DFT results

hybrid DFT (HSE06) gives LuInTeSe (Cm) a cell volume V of 766.3 Å³ and a number of formula units Z of 6.

DFT (PBEsol) gives tetragonal Ta7NbMo4 intermetallic (I4/mmm) a cell volume V of 402.3 Å³ and a number of formula units Z of 2.